Computed values

PBEsol+DMFT gives iridium cobalt ruthenium silicide (IrCo$_{2}$RuSi$_{4}$) (Pmmm, no. 47) (under an applied pressure of 5 GPa) an electronic heat capacity coefficient γ of 11.800 mJ/(mol K²). PBEsol+DMFT predicts that intermetallic Co$_{3}$Pt (Pmmn, no. 59) has an electronic heat capacity coefficient γ of 64.20 mJ/(mol K²). PBEsol+DMFT predicts that intermetallic Ti$_{3}$MoAl$_{2}$ (P-3m1, no. 164) has an electronic heat capacity coefficient γ of 5.946 mJ/(mol K²). PBEsol+DMFT predicts that gamma-titanium monoaluminide (TiAl) (+4.5% shear, axes [110] and [001]) has an electronic heat capacity coefficient γ of 5.796 mJ/(mol K²). PBEsol+DMFT gives intermetallic MgPtNiZn (I-4m2, no. 119) an electronic heat capacity coefficient γ of 3.140 mJ/(mol K²). PBEsol+DMFT predicts that intermetallic Ru$_{5}$Co (Cmmm, no. 65) has an electronic heat capacity coefficient γ of 20.490 mJ/(mol K²). PBEsol+DMFT predicts that epsilon-trinickel nitride (Ni3N) (-3% uniaxial deformation along [11-20]) has an electronic heat capacity coefficient γ of 8.132 mJ/(mol K²). PBEsol+DMFT gives manganese cobalt boride (Mn$_{3}$CoB$_{2}$) (Fmm2, no. 42) an electronic heat capacity coefficient γ of 69.12 mJ/(mol K²). PBEsol+DMFT predicts that B27 titanium monosilicide (TiSi) has an electronic heat capacity coefficient γ of 1.338 mJ/(mol K²). PBEsol+DMFT gives intermetallic Sc$_{3}$PdNi$_{2}$ (P4/mmm, no. 123) an electronic heat capacity coefficient γ of 9.870 mJ/(mol K²). PBEsol+DMFT predicts that intermetallic Cr$_{7}$Ga$_{3}$ (C2/m, no. 12) (+3% uniaxial deformation along [010]) has an electronic heat capacity coefficient γ of 51.46 mJ/(mol K²). PBEsol+DMFT predicts that Co3PtNi4 (P4/mmm) has an electronic heat capacity coefficient γ of 187.60 mJ/(mol K²).